DFT results

Formula	Symmetry	Theory	Remark	Result
Na4BaBi2	R-3m	r2SCAN+rVV10	-	unit-cell volume (hexagonal axes, Z = 3) 684.0 Å³
KOs2O8	P-1	r2SCAN+rVV10	-	unit-cell volume 171.3 Å³; number of atoms in the cell 11
ordered Sc0.25Ga0.25Al0.5N	P2/m	DFT (r2SCAN)	-	unit-cell volume 74.83 Å³; number of atoms in the cell 8
Ag2BeSnS4	I-4	hybrid DFT (HSE06)	-	unit-cell volume (16 atoms) 340.6 Å³
Cs2HgGeTe4	I-42m	r2SCAN+rVV10	-	unit-cell volume 604.6 Å³; number of atoms in the cell 16
Ge5C3	I-42m	PET-OMAD-S+D3(BJ) (machine-learned potential)	-	unit-cell volume 221.9 Å³; number of atoms in the cell 16
orthorhombic GeSe	-	rev-vdW-DF2	-	unit-cell volume (8 atoms) 188.7 Å³; volume per atom 23.59 Å³
HfZrMoGa	P4mm	DFT (r2SCAN)	-	unit-cell volume (Z = 1) 74.14 Å³
GeSiO4	C2	MACE-MPA-0 (machine-learned potential)	-	unit-cell volume 395.7 Å³; number of formula units Z 4
SrNi2	P4/nmm	DFT (PBE)	-	unit-cell volume 125.4 Å³; number of formula units Z 2
Fe3CoIr2Si2	P-4m2	DFT (r2SCAN)	-	unit-cell volume 98.40 Å³; number of atoms in the cell 8
NiCu2AgAl	Pm	MACE-MPA-0 (machine-learned potential)	-	unit-cell volume (10 atoms) 136.6 Å³
Cd2GeS4	I-42m	hybrid DFT (HSE06)	-	unit-cell volume (Z = 2) 359.8 Å³
AlPaTiO6	P-31c	DFT (r2SCAN)	-	unit-cell volume 204.1 Å³; number of atoms in the cell 18
Pd2Au5AgHg	Cm	PET-OMAD-S (machine-learned potential)	-	unit-cell volume (18 atoms) 299.0 Å³
Bi2OS2	P4/nmm	PET-MAD-S 1.6+D3(BJ) (machine-learned potential)	-	unit-cell volume (10 atoms) 216.4 Å³
TaP2	Immm	MS0	-	unit-cell volume (Z = 4) 191.6 Å³; volume per atom 15.97 Å³
PdAuNiSn2	P3m1	HISS	-	unit-cell volume (5 atoms) 89.98 Å³
Hf4Zr2Ni3	I4/mcm	DFT (PBE)	-	unit-cell volume (Z = 4) 654.5 Å³
spinel MnFe2O4	Fd-3m	AM05	-	unit-cell volume 575.7 Å³; number of atoms in the cell 56
Y2PdZn16	R3m	DFT (r2SCAN)	-	unit-cell volume (hexagonal axes, 57 atoms) 884.1 Å³; volume per atom 15.51 Å³
K2SnNb3O9	P3m1	DFT (PBEsol)	-	unit-cell volume (Z = 1) 193.4 Å³
PbSi3CGe3	Pmm2	DFT (r2SCAN)	-	unit-cell volume 162.7 Å³; number of atoms in the cell 8
CaAl2C2	P-3m1	PET-OMAD-S (machine-learned potential)	-	unit-cell volume 64.15 Å³; number of formula units Z 1
ZrSiC2	R3m	DFT (PBEsol)	-	unit-cell volume (hexagonal axes) 157.7 Å³; number of formula units Z 3
Ta2CrMn2Fe	C2/m	DFT (r2SCAN)	doubtful	unit-cell volume 164.0 Å³; number of formula units Z 2
LiYNpS4	Imma	r2SCAN+rVV10	-	unit-cell volume 695.8 Å³; number of formula units Z 4
NaYSe2	R-3m	DFT (r2SCAN)	-	unit-cell volume (hexagonal axes, 12 atoms) 307.2 Å³
CaFeSb2	P4/nmm	DFT (r2SCAN)	-	unit-cell volume 197.2 Å³; number of formula units Z 2; volume per atom 24.65 Å³
LiRuWO6	P-42_1m	r2SCAN+U	-	unit-cell volume (Z = 2) 192.1 Å³
Ba2Mn4AsP3	P4mm	DFT (r2SCAN)	-	unit-cell volume 218.0 Å³; number of formula units Z 1
Ca4P2ClI	R-3m	BLYP	-	unit-cell volume (hexagonal axes) 700.5 Å³; number of formula units Z 3